| Crystal | Symmetry | Case | Functional | Result |
|---|---|---|---|---|
| Rb2SnAs2 | Ibam, no. 72 | temp. 300 K | r²SCAN+rVV10 | κ_lat 0.88 W m-1 K-1; isotopically pure lattice thermal conductivity 0.88 W m-1 K-1; lattice contribution to the thermal conductivity with 100 nm grains 0.74 W m-1 K-1; lattice thermal diffusivity α_L 0.78 mm²/s; isochoric volumetric heat capacity 1.12 MJ/(m³ K); heat-capacity-weighted anharmonic phonon linewidth as a percentage of frequency 3.8 |
| AgGeSiP3 | Cm | at 600 K | r2SCAN | a-axis phonon thermal conductivity κ_ph 3.8 W m-1 K-1; LTC along the b-axis 6.3 W m-1 K-1; lattice thermal conductivity along the c axis 3.9 W m-1 K-1 |
| Ba3Mn2ScO9 | P63/mmc, no. 194 | temp. 600 K | r²SCAN+U | a-axis phonon thermal conductivity κ_ph 1.9 W m-1 K-1; LTC along the b-axis 1.9 W m-1 K-1; lattice thermal conductivity along the c axis 2.3 W m-1 K-1 |
| YVOSe2 | C2/m, no. 12 | temp. 600 K | r2SCAN | κ_lat 1.7 W m-1 K-1; isotopically pure lattice thermal conductivity 1.7 W m-1 K-1; lattice contribution to the thermal conductivity with 100 nm grains 1.5 W m-1 K-1; lattice thermal diffusivity α_L 0.75 mm²/s; isochoric volumetric heat capacity 2.24 MJ/(m³ K); heat-capacity-weighted anharmonic phonon linewidth as a percentage of frequency 4.7 |